First-principles data

melt-quenched amorphous 73.6SnO<sub>2</sub>–22.8ZnO–3.6Ga<sub>2</sub>O<sub>3</sub> (mol%) was studied in r2SCAN with HSE06's shift (remark: a learned potential made the glass), where its refractive index at 633 nm equals 2.044.
melt-quenched amorphous 68.5ZnO–8.7In<sub>2</sub>O<sub>3</sub>–12SiO<sub>2</sub>–10.9SnO<sub>2</sub> (mol%) was studied in r2SCAN with HSE06's shift (remark: a learned potential made the glass), where its refractive index at 633 nm equals 1.991.
melt-quenched amorphous 65ZnO–35SnO<sub>2</sub> (mol%) was studied in r2SCAN with HSE06's shift (remark: a learned potential made the glass), where its refractive index at 633 nm equals 2.069.
melt-quenched amorphous 88.7In<sub>2</sub>O<sub>3</sub>–11.3WO<sub>3</sub> (mol%) was studied in r2SCAN with HSE06's shift (remark: a learned potential made the glass), where its refractive index at 633 nm equals 2.137.